Simulation summary

We ran r²SCAN on RhZn3 (space group I4/mmm) and found that its V_zz at the Rh nucleus is -4.05 ×10²¹ V/m² and its η of the EFG at Rh is 0.00. When TiRu6Ga5 (space group Cmmm) is calculated with r²SCAN, the V_zz at the Ti nucleus is -0.02 ×10²¹ V/m². When MnCu6Al (space group P-6m2) is calculated with r²SCAN, the V_zz at the Mn nucleus is 0.60 ×10²¹ V/m², the η of the EFG at Mn is 0.74, the absolute value of eQV_zz/h at the manganese nucleus is 4.81 MHz, the highest ν_NQR(Mn) is 1.33 MHz, the V_zz at the Al nucleus is 0.16 ×10²¹ V/m² and the η of the EFG at Al is 0.80. When K2MnCl4 (potassium tetrachloromanganate(II)) (space group P21/c) is calculated with r2SCAN+U+rVV10, the V_zz at the Mn nucleus is 1.19 ×10²¹ V/m², the η of the EFG at Mn is 0.52, the absolute value of eQV_zz/h at the manganese nucleus is 9.46 MHz and the highest ν_NQR(Mn) is 2.71 MHz. When Pd8AgGe2 (space group Immm) is calculated with r²SCAN, the V_zz at the Ag nucleus is -1.05 ×10²¹ V/m², the η of the EFG at Ag is 0.98, the V_zz at the Ge nucleus is 3.32 ×10²¹ V/m², the η of the EFG at Ge is 0.61, the absolute value of eQV_zz/h at the germanium nucleus is 15.8 MHz and the highest ν_NQR(Ge) is 2.54 MHz. We ran r²SCAN on WNiIr2 (space group Pmmm) and found that its V_zz at the W nucleus is 12.0 ×10²¹ V/m², its η of the EFG at W is 0.89, its V_zz at the Ni nucleus is -3.34 ×10²¹ V/m², its η of the EFG at Ni is 0.79, its absolute value of eQV_zz/h at the nickel nucleus is 13.1 MHz and its highest ν_NQR(Ni) is 7.20 MHz. When Tl6OSe2 (space group C2/m) is calculated with r2SCAN+rVV10, the V_zz at the O nucleus is -3.15 ×10²¹ V/m², the η of the EFG at O is 0.07, the absolute value of eQV_zz/h at the oxygen nucleus is 1.95 MHz, the highest ν_NQR(O) is 0.584 MHz, the V_zz at the Se nucleus is 7.31 ×10²¹ V/m² and the η of the EFG at Se is 0.12. When CaZnGa2Al (space group I-4m2) is calculated with r²SCAN, the V_zz at the Al nucleus is -1.58 ×10²¹ V/m², the η of the EFG at Al is 0.00, the absolute value of eQV_zz/h at the aluminum nucleus is 5.60 MHz and the highest ν_NQR(Al) is 1.68 MHz. We ran r²SCAN on Ca2CoH5 (space group I4mm) and found that its V_zz at the Ca nucleus is -0.93 ×10²¹ V/m², its η of the EFG at Ca is 0.04, its absolute value of eQV_zz/h at the calcium nucleus is 0.922 MHz, its highest ν_NQR(Ca) is 0.197 MHz, its V_zz at the Co nucleus is -9.28 ×10²¹ V/m² and its η of the EFG at Co is 0.00. When CaCeY2N4 (space group P2/m) is calculated with r²SCAN, the V_zz at the Ca nucleus is -0.89 ×10²¹ V/m², the η of the EFG at Ca is 0.74, the absolute value of eQV_zz/h at the calcium nucleus is 0.876 MHz, the highest ν_NQR(Ca) is 0.177 MHz, the V_zz at the Ce nucleus is -12.2 ×10²¹ V/m² and the η of the EFG at Ce is 0.03. We ran r²SCAN on ordered Na2ZnGe0.5Si0.5 (space group Amm2) and found that its V_zz at the Zn nucleus is -13.8 ×10²¹ V/m², its η of the EFG at Zn is 0.03, its absolute value of eQV_zz/h at the zinc nucleus is 40.7 MHz, its highest ν_NQR(Zn) is 12.2 MHz, its V_zz at the Ge nucleus is -1.23 ×10²¹ V/m² and its η of the EFG at Ge is 0.10. When La17Al4Ge9N33 (space group F-43m) is calculated with r²SCAN, the V_zz at the Al nucleus is 1.36 ×10²¹ V/m², the η of the EFG at Al is 0.00, the absolute value of eQV_zz/h at the aluminum nucleus is 4.82 MHz and the highest ν_NQR(Al) is 1.45 MHz.